DFT results

Sc5As4Se in I4/m, #87 by PET-OMAD-S (machine-learned potential) -> unit cell volume (Z = 2) 396.0 Å³
LiInGa4Se8 in P-42m, #111 by DFT (PBEsol) -> unit cell volume 346.3 Å³, number of formula units Z 1
Li4Mn3O8 in C2/m, #12 by r²SCAN+U -> unit cell volume 265.8 Å³, number of formula units Z 2, volume per atom 8.860 Å³
KBaSb in F-43m, #216 by DFT (r2SCAN) -> unit cell volume (Z = 4) 560.9 Å³, volume per atom 46.74 Å³
HfNbMo in Imma, #74 by DFT (r2SCAN) -> unit cell volume (12 atoms) 225.7 Å³
Ga4AlAs3N2 in C2, #5 by DFT (PBEsol) -> unit cell volume (Z = 2) 341.8 Å³
CrSCl in Pmma, #51 by r²SCAN+rVV10 -> unit cell volume 115.7 Å³, number of atoms in the cell 6
α-Ga2O3 by PET-OMAD-S (machine-learned potential) -> unit cell volume (hexagonal axes, Z = 6) 291.7 Å³
Ga2InB2As5 in Imm2, #44 by DFT (r2SCAN) -> unit cell volume (Z = 2) 393.7 Å³
AgCuAl in F-43m, #216 by DFT (PBEsol) -> unit cell volume (12 atoms) 198.3 Å³
HfZrSe4 in Pmmn by DFT (PBE) -> unit cell volume (12 atoms) 288.9 Å³
PtNiGe2 in Pmc21, #26 by DFT (PBEsol) -> unit cell volume (8 atoms) 118.5 Å³
TiCoCuZn in F-43m by DFT (r2SCAN) -> unit cell volume 205.9 Å³, number of atoms in the cell 16
TiSi2N4 in Fd-3m by DFT (r2SCAN) -> unit cell volume 513.0 Å³, number of atoms in the cell 56
CaY2Cu in P4/mmm, #123 by DFT-LDA -> unit cell volume 106.2 Å³, number of formula units Z 1, volume per atom 26.55 Å³
GaBNP in C2/m, #12 by rVV10 -> unit cell volume 229.8 Å³, number of formula units Z 4
Al2Ga2S5Se in C2 by SCAN -> unit cell volume 362.8 Å³, number of atoms in the cell 20
CaAu2Ge2 in I4/mmm by DFT (r2SCAN) -> unit cell volume (10 atoms) 208.2 Å³, volume per atom 20.82 Å³
Ba2Zn3 in R-3m, #166 by hybrid DFT (HSE06) -> unit cell volume (hexagonal axes) 520.6 Å³, number of formula units Z 3
PrMoO4Br in P-1, #2 by DFT (r2SCAN) -> unit cell volume 542.9 Å³, number of formula units Z 4
ordered In0.5Al0.5BO3 in R-3, #148 by DFT (r2SCAN) -> unit cell volume (hexagonal axes) 273.9 Å³, number of atoms in the cell 30, volume per atom 9.130 Å³
ScMgLa2 in Pmm2 by DFT (r2SCAN) -> unit cell volume (Z = 1) 119.7 Å³
Ti3Pd2PtGe2Si in Amm2 by SevenNet-l3i5 (machine-learned potential) -> unit cell volume (Z = 2) 279.6 Å³
La2InO2 in I4/mmm, #139 by DFT (r2SCAN) -> unit cell volume 238.5 Å³, number of formula units Z 2
W4Rh in I4/mmm, #139 by DFT (PBEsol) -> unit cell volume (Z = 2) 153.9 Å³
Bi2CuMnO6 in C2/m by r²SCAN+U -> unit cell volume (20 atoms) 242.8 Å³
TaV2Ni6Zn3 in Cmmm, #65 by PET-OMat-S (machine-learned potential) -> unit cell volume 297.3 Å³, number of formula units Z 2
Cd2ZnS2Te in I-4m2, #119 by r²SCAN+rVV10 -> unit cell volume (12 atoms) 309.1 Å³
hcp Sr in P63/mmc by PBE+D3 -> unit cell volume 108.7 Å³, number of atoms in the cell 2
Ti3SnO8 in P3m1, #156 by rigid-ion Morse (force field) -> unit cell volume 295.4 Å³, number of formula units Z 1
Pd2Te in P63/mmc by PET-OMat-S (machine-learned potential) -> unit cell volume (Z = 2) 119.3 Å³
4H-Ge by PET-MAD-S 1.6+D3(BJ) (machine-learned potential) -> unit cell volume 181.4 Å³, number of atoms in the cell 8